First-principles data

beta-HgS [F-43m, No. 216] by PET-OMAD-S (machine-learned potential) → conventional cell volume 202.6 Å³, number of atoms in the cell 8
Ca2GaLaN [P4/mmm, No. 123] by DFT (PBEsol) → conventional cell volume (Z = 1) 115.2 Å³, volume per atom 23.04 Å³
Mo2Se8VW [Imm2, No. 44] by r2SCAN+D3(BJ) → conventional cell volume (Z = 2) 487.6 Å³
InN2Sc [P4/mmm, No. 123] by DFT (PBEsol) → conventional cell volume 47.76 Å³, number of formula units Z 1
ordered Al0.25In0.75P0.25As0.25Sb0.5 [Cm, No. 8] by DFT (r2SCAN) → conventional cell volume 470.6 Å³, number of atoms in the cell 16
K2Hg3S4 [Pbcn] by r2SCAN+rVV10 → conventional cell volume 939.2 Å³, number of formula units Z 4
NbNi5O8 [C2/m, No. 12] by PBE+U → conventional cell volume (28 atoms) 309.7 Å³
Co5Pt6 [Immm, No. 71] by DFT (PBEsol) → conventional cell volume (Z = 2) 299.4 Å³, volume per atom 13.61 Å³